Calculated properties

We ran DFT-r2SCAN on rhombohedral Hf2ZnN (R-3m) and found that its plasma energy ħω_p is 4.27 eV, its RMS Fermi velocity is 5.76 ×10⁵ m/s, its λ × ρ0 is 16.0 ×10⁻¹⁶ Ω m², its smallest intraband plasma frequency is 3.63 eV, its max. plasma freq. is 4.55 eV and its figure of merit ρλ along the optimal transport axis is 14.0 ×10⁻¹⁶ Ω m².
We ran r²SCAN+rVV10 on tetragonal SrRhGe (P4/nmm) and found that its plasma energy ħω_p is 3.46 eV, its RMS Fermi velocity is 4.98 ×10⁵ m/s, its λ × ρ0 is 20.8 ×10⁻¹⁶ Ω m², its smallest intraband plasma frequency is 3.19 eV, its max. plasma freq. is 3.96 eV and its figure of merit ρλ along the optimal transport axis is 16.4 ×10⁻¹⁶ Ω m².
We ran r²SCAN+rVV10 on orthorhombic Y3C (Immm) and found that its plasma energy ħω_p is 2.04 eV, its RMS Fermi velocity is 2.51 ×10⁵ m/s, its λ × ρ0 is 32.3 ×10⁻¹⁶ Ω m², its smallest intraband plasma frequency is 1.35 eV, its max. plasma freq. is 2.67 eV and its figure of merit ρλ along the optimal transport axis is 21.0 ×10⁻¹⁶ Ω m².
We ran DFT-r2SCAN on tetragonal YBi2O4Se (P4/mmm) and found that its plasma energy ħω_p is 2.13 eV, its RMS Fermi velocity is 3.80 ×10⁵ m/s, its λ × ρ0 is 49.9 ×10⁻¹⁶ Ω m², its smallest intraband plasma frequency is 0.38 eV, its max. plasma freq. is 2.59 eV and its figure of merit ρλ along the optimal transport axis is 33.9 ×10⁻¹⁶ Ω m².
We ran DFT-r2SCAN on B2 LuMg (Pm-3m) and found that its plasma energy ħω_p is 4.99 eV, its RMS Fermi velocity is 4.92 ×10⁵ m/s and its λ × ρ0 is 11.1 ×10⁻¹⁶ Ω m².
When SrCo2Zn3 (P6/mmm) is calculated with DFT-r2SCAN, the plasma energy ħω_p is 3.18 eV, the RMS Fermi velocity is 4.45 ×10⁵ m/s, the λ × ρ0 is 25.0 ×10⁻¹⁶ Ω m², the smallest intraband plasma frequency is 1.91 eV, the max. plasma freq. is 4.80 eV and the figure of merit ρλ along the optimal transport axis is 11.6 ×10⁻¹⁶ Ω m².
We ran DFT-r2SCAN on orthorhombic TaNb2Au (Cmmm) and found that its plasma energy ħω_p is 5.31 eV, its RMS Fermi velocity is 5.29 ×10⁵ m/s, its λ × ρ0 is 10.2 ×10⁻¹⁶ Ω m², its smallest intraband plasma frequency is 4.56 eV, its max. plasma freq. is 5.87 eV and its figure of merit ρλ along the optimal transport axis is 7.80 ×10⁻¹⁶ Ω m².
When tetragonal ZrTi2Pt9 (P4/mmm) is calculated with DFT-r2SCAN, the plasma energy ħω_p is 2.03 eV, the RMS Fermi velocity is 3.97 ×10⁵ m/s, the λ × ρ0 is 57.1 ×10⁻¹⁶ Ω m², the smallest intraband plasma frequency is 1.71 eV, the max. plasma freq. is 2.17 eV and the figure of merit ρλ along the optimal transport axis is 55.9 ×10⁻¹⁶ Ω m².
We ran DFT-r2SCAN on hexagonal Hf2BBi (P6_3/mmc) and found that its plasma energy ħω_p is 4.81 eV, its RMS Fermi velocity is 5.86 ×10⁵ m/s, its λ × ρ0 is 13.8 ×10⁻¹⁶ Ω m², its smallest intraband plasma frequency is 3.97 eV, its max. plasma freq. is 5.17 eV and its figure of merit ρλ along the optimal transport axis is 12.8 ×10⁻¹⁶ Ω m².
We ran DFT-r2SCAN on cubic TiNiPtIn (F-43m) and found that its plasma energy ħω_p is 3.99 eV, its RMS Fermi velocity is 3.40 ×10⁵ m/s and its λ × ρ0 is 10.9 ×10⁻¹⁶ Ω m².
When hexagonal Sc3AuGa5 (P-62m) is calculated with DFT-r2SCAN, the plasma energy ħω_p is 2.85 eV, the RMS Fermi velocity is 4.16 ×10⁵ m/s, the λ × ρ0 is 25.8 ×10⁻¹⁶ Ω m², the smallest intraband plasma frequency is 2.79 eV, the max. plasma freq. is 2.95 eV and the figure of merit ρλ along the optimal transport axis is 22.9 ×10⁻¹⁶ Ω m².
When rhombohedral La3Y5S8 (R-3m) is calculated with DFT-r2SCAN, the plasma energy ħω_p is 5.46 eV, the RMS Fermi velocity is 7.32 ×10⁵ m/s, the λ × ρ0 is 12.9 ×10⁻¹⁶ Ω m², the smallest intraband plasma frequency is 5.39 eV, the max. plasma freq. is 5.58 eV and the figure of merit ρλ along the optimal transport axis is 12.2 ×10⁻¹⁶ Ω m².
When Sr8AgGa2 (Cm) is calculated with DFT-r2SCAN, the plasma energy ħω_p is 1.36 eV, the RMS Fermi velocity is 2.18 ×10⁵ m/s, the λ × ρ0 is 62.8 ×10⁻¹⁶ Ω m², the smallest intraband plasma frequency is 1.28 eV, the max. plasma freq. is 1.44 eV and the figure of merit ρλ along the optimal transport axis is 55.3 ×10⁻¹⁶ Ω m².
When cubic RhPdAs (F-43m) is calculated with DFT-r2SCAN, the plasma energy ħω_p is 5.10 eV, the RMS Fermi velocity is 5.06 ×10⁵ m/s and the λ × ρ0 is 11.8 ×10⁻¹⁶ Ω m².
When orthorhombic Mn5Fe5Si6 (Amm2) is calculated with DFT-r2SCAN, the plasma energy ħω_p is 3.15 eV, the RMS Fermi velocity is 2.89 ×10⁵ m/s, the λ × ρ0 is 17.8 ×10⁻¹⁶ Ω m², the smallest intraband plasma frequency is 2.58 eV, the max. plasma freq. is 3.98 eV and the figure of merit ρλ along the optimal transport axis is 10.6 ×10⁻¹⁶ Ω m².
We ran r²SCAN+rVV10 on monoclinic La6SnAs2Te3 (C2/m) and found that its plasma energy ħω_p is 3.16 eV, its RMS Fermi velocity is 5.76 ×10⁵ m/s, its λ × ρ0 is 29.3 ×10⁻¹⁶ Ω m², its smallest intraband plasma frequency is 2.93 eV, its max. plasma freq. is 3.28 eV and its figure of merit ρλ along the optimal transport axis is 27.0 ×10⁻¹⁶ Ω m².
We ran DFT-r2SCAN on cubic HfZr3CN3 (Pm-3m) and found that its plasma energy ħω_p is 7.21 eV, its RMS Fermi velocity is 9.27 ×10⁵ m/s and its λ × ρ0 is 9.00 ×10⁻¹⁶ Ω m².
When tetragonal Zr3Ru2Ir (P4/mmm) is calculated with DFT-r2SCAN, the plasma energy ħω_p is 4.57 eV, the RMS Fermi velocity is 5.68 ×10⁵ m/s, the λ × ρ0 is 14.4 ×10⁻¹⁶ Ω m², the smallest intraband plasma frequency is 4.09 eV, the max. plasma freq. is 4.79 eV and the figure of merit ρλ along the optimal transport axis is 13.0 ×10⁻¹⁶ Ω m².
When rhombohedral AgAuSn (R-3m) is calculated with DFT-r2SCAN, the plasma energy ħω_p is 5.63 eV, the RMS Fermi velocity is 9.66 ×10⁵ m/s, the λ × ρ0 is 15.4 ×10⁻¹⁶ Ω m², the smallest intraband plasma frequency is 4.58 eV, the max. plasma freq. is 6.10 eV and the figure of merit ρλ along the optimal transport axis is 13.2 ×10⁻¹⁶ Ω m².
We ran DFT-r2SCAN on trigonal Mg3Cu2 (P-3m1) and found that its plasma energy ħω_p is 7.14 eV, its RMS Fermi velocity is 8.81 ×10⁵ m/s, its λ × ρ0 is 9.02 ×10⁻¹⁶ Ω m², its smallest intraband plasma frequency is 7.12 eV, its max. plasma freq. is 7.16 eV and its figure of merit ρλ along the optimal transport axis is 8.75 ×10⁻¹⁶ Ω m².
We ran DFT-r2SCAN on cubic BaRhGa (P2_13) and found that its plasma energy ħω_p is 1.95 eV, its RMS Fermi velocity is 2.54 ×10⁵ m/s and its λ × ρ0 is 35.7 ×10⁻¹⁶ Ω m².
We ran DFT-r2SCAN on BaSrPd2P2 (P-3m1) and found that its plasma energy ħω_p is 4.58 eV, its RMS Fermi velocity is 6.12 ×10⁵ m/s, its λ × ρ0 is 18.1 ×10⁻¹⁶ Ω m², its smallest intraband plasma frequency is 0.81 eV, its max. plasma freq. is 5.58 eV and its figure of merit ρλ along the optimal transport axis is 12.4 ×10⁻¹⁶ Ω m².
When Fe3N (C2221) is calculated with DFT-r2SCAN, the plasma energy ħω_p is 2.40 eV, the RMS Fermi velocity is 2.27 ×10⁵ m/s, the λ × ρ0 is 20.8 ×10⁻¹⁶ Ω m², the smallest intraband plasma frequency is 2.22 eV, the max. plasma freq. is 2.61 eV and the figure of merit ρλ along the optimal transport axis is 17.7 ×10⁻¹⁶ Ω m².
When tetragonal Mn3RuPt12 (P4/mmm) is calculated with DFT-r2SCAN, the plasma energy ħω_p is 5.20 eV, the RMS Fermi velocity is 4.67 ×10⁵ m/s, the λ × ρ0 is 9.88 ×10⁻¹⁶ Ω m², the smallest intraband plasma frequency is 4.59 eV, the max. plasma freq. is 5.48 eV and the figure of merit ρλ along the optimal transport axis is 8.83 ×10⁻¹⁶ Ω m².
We ran DFT-r2SCAN on ZrRu2 (P63/mmc) and found that its plasma energy ħω_p is 2.78 eV, its RMS Fermi velocity is 2.27 ×10⁵ m/s, its λ × ρ0 is 15.7 ×10⁻¹⁶ Ω m², its smallest intraband plasma frequency is 2.54 eV, its max. plasma freq. is 3.19 eV and its figure of merit ρλ along the optimal transport axis is 12.9 ×10⁻¹⁶ Ω m².
When orthorhombic Pd3Zn2Al (Cmmm) is calculated with DFT-r2SCAN, the plasma energy ħω_p is 7.00 eV, the RMS Fermi velocity is 8.64 ×10⁵ m/s, the λ × ρ0 is 9.08 ×10⁻¹⁶ Ω m², the smallest intraband plasma frequency is 6.60 eV, the max. plasma freq. is 7.48 eV and the figure of merit ρλ along the optimal transport axis is 8.48 ×10⁻¹⁶ Ω m².
We ran DFT-r2SCAN on tetragonal TaCrPd6 (P4/mmm) and found that its plasma energy ħω_p is 3.03 eV, its RMS Fermi velocity is 3.81 ×10⁵ m/s, its λ × ρ0 is 23.2 ×10⁻¹⁶ Ω m², its smallest intraband plasma frequency is 1.90 eV, its max. plasma freq. is 3.46 eV and its figure of merit ρλ along the optimal transport axis is 17.2 ×10⁻¹⁶ Ω m².
We ran DFT-r2SCAN on monoclinic Mg5Zn3 (C2/m) and found that its plasma energy ħω_p is 6.28 eV, its RMS Fermi velocity is 9.11 ×10⁵ m/s, its λ × ρ0 is 12.0 ×10⁻¹⁶ Ω m², its smallest intraband plasma frequency is 5.97 eV, its max. plasma freq. is 6.79 eV and its figure of merit ρλ along the optimal transport axis is 10.6 ×10⁻¹⁶ Ω m².
We ran DFT-r2SCAN on tetragonal PaPd6In (P4/mmm) and found that its plasma energy ħω_p is 2.14 eV, its RMS Fermi velocity is 4.57 ×10⁵ m/s, its λ × ρ0 is 51.2 ×10⁻¹⁶ Ω m², its smallest intraband plasma frequency is 1.48 eV, its max. plasma freq. is 2.40 eV and its figure of merit ρλ along the optimal transport axis is 41.3 ×10⁻¹⁶ Ω m².
When orthorhombic Ti5NbFe6 (Immm) is calculated with DFT-r2SCAN, the plasma energy ħω_p is 4.72 eV, the RMS Fermi velocity is 4.54 ×10⁵ m/s, the λ × ρ0 is 10.5 ×10⁻¹⁶ Ω m², the smallest intraband plasma frequency is 4.48 eV, the max. plasma freq. is 5.10 eV and the figure of merit ρλ along the optimal transport axis is 9.26 ×10⁻¹⁶ Ω m².
We ran DFT-r2SCAN on hexagonal Sc2RuAl3 (P6_3/mmc) and found that its plasma energy ħω_p is 2.35 eV, its RMS Fermi velocity is 2.38 ×10⁵ m/s, its λ × ρ0 is 24.1 ×10⁻¹⁶ Ω m², its smallest intraband plasma frequency is 2.31 eV, its max. plasma freq. is 2.42 eV and its figure of merit ρλ along the optimal transport axis is 23.1 ×10⁻¹⁶ Ω m².
We ran DFT-r2SCAN on tetragonal Pt6GaSn (I-42m) and found that its plasma energy ħω_p is 2.89 eV, its RMS Fermi velocity is 3.14 ×10⁵ m/s, its λ × ρ0 is 19.3 ×10⁻¹⁶ Ω m², its smallest intraband plasma frequency is 2.88 eV, its max. plasma freq. is 2.89 eV and its figure of merit ρλ along the optimal transport axis is 19.1 ×10⁻¹⁶ Ω m².